[DD-r2SCANH] VO₂F [Cc, #9]: energy by which the lowest direct gap exceeds the band gap with the DD-r2SCANH functional = 0.01 eV
[DD-r2SCANH with spin-orbit coupling] CdBe₄Te₅ [I-4m2, #119]: energy by which the lowest direct gap exceeds the band gap with the DD-r2SCANH functional = 0.00 eV
[DD-r2SCANH] Sr₆HoSc(BO₃)₆ [R-3, #148] (remark: 4f levels left out): energy by which the lowest direct gap exceeds the band gap with the DD-r2SCANH functional = 0.06 eV
[DD-r2SCANH] Sc4Ti3O12 [R3m]: energy by which the lowest direct gap exceeds the band gap with the DD-r2SCANH functional = 0.09 eV